LiNiGeO₄ (Imma, #74) by r²SCAN+U shifted to the HSE06 gap -> refractive index at 589 nm (along a) 2.42, refractive index at 589 nm (along b) 2.55, refractive index at 589 nm (along c) 2.43